DFT results

Formula & Symmetry & Case & Method & Remark & Average electron effective mass [m_e] \\
\hline
MoTe$_2$ & P$\bar{6}$m2 & - & DFT-HSE06 & doubtful & 0.52 \\
NpCe$_3$K$_3$S$_8$ & R$\bar{3}$m & - & r²SCAN+rVV10 & - & 7.80 \\
Ga$_2$S$_3$ & P6$_1$22 & - & DFT-r2SCAN & - & 0.30 \\
MnLaRbS$_3$ & Cmcm & - & r²SCAN+rVV10 & - & 2.50 \\
NbTa$_3$Rb$_4$O$_{12}$ & Im$\bar{3}$m & - & DFT-PBEsol & - & 0.39 \\
K2WCl4F2 & C2/m & - & r²SCAN+U+rVV10 & - & 23.00 \\
cubic SnK$_2$Cl$_6$ & - & - & r²SCAN+rVV10 & - & 0.47 \\
PtNa$_2$S$_2$ & Immm & - & DFT-r2SCAN & doubtful & 0.42 \\
MnMgO$_2$ & Fd$\bar{3}$m & - & r²SCAN+U & - & 0.35 \\
C$_{12}$H$_8$CdN$_8$ & C2/c & - & r²SCAN+rVV10 & - & 15.00 \\
NaMoO$_5$P & C2/c & - & r²SCAN+U & - & 0.62 \\
HfZr2S5Te & P1 & +2% biaxial strain in the (001) plane, other dimensions held & HSE06+D3 & doubtful & 0.71 \\
Rb2Cu2TiS4 & P42/mcm & +1% biaxial strain in the (001) plane & DFT-r2SCAN & - & 1.04 \\
Mn$_2$SeTe & Cm & - & DFT-PBEsol & doubtful & 1.37 \\
C$_6$H$_{16}$Cl$_4$CoN$_2$ & C2/c & - & r²SCAN+rVV10 & - & 37.00 \\
COTe & R3m & - & HISS & - & 1.07 \\
KEr$_2$CuSe$_4$ & Cmcm & - & DFT-r2SCAN & - & 0.60 \\
Ge$_3$S$_2$I$_2$ & C2/m & sheet, 1 layer & DFT (LDA) & - & 0.15 \\
CuNa$_2$PS$_4$ & I$\bar{4}$ & - & DFT-r2SCAN & - & 2.20 \\
C$_5$H$_5$NO & P4$_1$2$_1$2 & at 2 GPa & r²SCAN+D3(BJ) & doubtful & 2.67 \\
Na2Pb3HfS6 & C2/m & - & DFT-r2SCAN & - & 0.74 \\
Cd$_2$BaC$_3$N$_6$ & C2/m & - & DFT-r2SCAN & - & 0.68 \\
K5VO4F2 & Amm2 & - & DFT-r2SCAN & - & 8.60 \\
Na$_2$BeGeO$_4$ & I$\bar{4}$ & - & DFT-r2SCAN & - & 0.44 \\
SrAs$_2$O$_6$ & P$\bar{3}$1m & at 7.5 GPa & DFT-r2SCAN & - & 0.48 \\
Ag$_2$NaK$_3$Te$_3$ & Amm2 & - & DFT-HSE06 & - & 0.13 \\
Pt$_2$TiZrSi$_2$ & P$\bar{4}$m2 & - & DFT-PBEsol & - & 0.51 \\
MnCaBaO$_4$ & I4mm & - & r²SCAN+rVV10 & doubtful & 0.41 \\
InSbCl$_6$ & P3 & - & r²SCAN+rVV10 & - & 0.85 \\
PbAlBaH & P3m1 & - & r²SCAN+rVV10 & - & 0.13 \\
RbTlGa2F8 & I-4 & - & DFT-r2SCAN & - & 1.10 \\
vacancy-ordered double perovskite Rb2PtCl6 & Fm-3m & +1% biaxial strain in the (001) plane, other dimensions held & MS-PBEl & doubtful: the result may have an error that comes from the set-up or the analysis & 0.81 \\